{"formula": "Ta2ZrB6", "sg": "P6/mmm, No. 191", "case": "spin-orbit: if heavy", "xc": "the Boltzmann equation for a metal (on r2SCAN's electron-phonon coupling, with PBEsol's spin-orbit correction)", "phonon-limited resistivity at 300 K [μΩ cm]": 8.82, "phonon-limited resistivity at 300 K along the best direction in r2SCAN, with any correction for spin-orbit coupling [μΩ cm]": 7.84, "ratio of the highest to the lowest resistivity by direction in r2SCAN, with any correction for spin-orbit coupling": 1.50, "mean free path of electrons at 300 K in r2SCAN, with any correction for spin-orbit coupling [nm]": 11.6, "Drude lifetime of the electrons at 300 K in r2SCAN, with any correction for spin-orbit coupling [fs]": 11.6, "resistivity at 300 K of a square wire 8 nm wide in r2SCAN, with any correction for spin-orbit coupling [μΩ cm]": 17.4}